Simulation summary

Li2ZnGeO4 (Pc); DFT-r2SCAN; magnetic moment 0.00 μB/formula unit
CuHfSnO5 (P2_12_12_1, no. 19); r2SCAN+rVV10; net moment 0.00 μB/formula unit
CsSbSe2 (P21/c); r2SCAN+rVV10; total magnetic moment 0.00 μB per formula unit
CaMn2GeN4 (I-42m, no. 121); r2SCAN+U; magnetic moment 0.00 μB/formula unit
TlAuTe (Pmma); rev-vdW-DF2; total spin moment per formula unit 0.00 μB
CdBe2Se3 (Fdd2, no. 43); r2SCAN+rVV10; total magnetic moment 0.00 μB/formula unit
chalcopyrite LiGaTe2; DFT-r2SCAN; total spin moment 0.00 μB per formula unit
Ca3Pb3Ir2O12 (P1); DFT-r2SCAN; net moment 0.02 μB per formula unit
BiIn3Te6 (P2_1/m, no. 11); r2SCAN+rVV10; magnetic moment 0.00 μB/formula unit
ZnAlON (Pmc2_1, no. 26); r2SCANh; total spin moment 0.00 μB per formula unit
RhPd3PtZn5 (R3m, no. 160); DFT-r2SCAN; total magnetic moment per formula unit 0.00 μB
Ce2Ir5B2 (R-3m, no. 166); DFT-PBE; magnetic moment 0.00 μB per formula unit